DFT results

When hexagonal ordered InAs₀.₂₅P₀.₇₅ (#186) is calculated with an optimally tuned hybrid with spin-orbit coupling, the theoretical band gap is 1.2 eV.
We ran HSE on rhombohedral KNaIn₂Br₆ (#146) and found that its theoretical band gap is 2.2 eV.
We ran PBE0 on SrGa2S4 (Fddd) (on the r2SCAN structure) and found that its theoretical band gap is 4.7 eV. Experiment gives SrGa2S4 (Fddd) a band gap of 4.4 eV (orthorhombic).
When tetragonal Sn₂GeO₆ (#136) is calculated with HSE, the theoretical band gap is 2.9 eV.